DFT results

With LDA, we obtain for a 2D form of α-GeSe (2-layer) an energy of cleavage of 0.46 J m-2.
Calculations on a 2D form of GeBiSbTe4 (R3m) (1-layer slab) with rev-vdW-DF2 yield an energy of cleavage of 0.38 J m-2.
Calculations on a sheet of Sb2SeTe2 (R3m) (2 layers) with PBE+D3(BJ) yield an energy of cleavage of 0.50 J m-2.
Calculations on a sheet of TiSnSe4 (P21/m) (2 layers) with PBE+D3(BJ) yield an energy of cleavage of 0.43 J m-2.